Computed values

Task: estimate the r²SCAN result for the Cᵢ defect in ScNbP (Pnma).
Answer: single-atom carbon binding energy in the host -0.96 eV, relaxation volume Ω_rel of an interstitial carbon atom 6.5 Å^3 and net cell magnetic moment change ΔM for one added C atom 0.00 μB